crystal & theory & vacuum level with the sheet relative to that without it [eV] \\
\hline
ML α-In2Se3 (octahedral In down) in contact with Cd(10-10) & r2SCAN+rVV10 & -0.279 \\